crystal; symmetry; functional; imaginary refractive index k of the film at 193 nm; index of refraction of the film at 193 nm; thickness for OD 3 at 193 nm [nm]
PrOs4B4; P42/n; r²SCAN, with independent particles; 2.13; 2.07; 49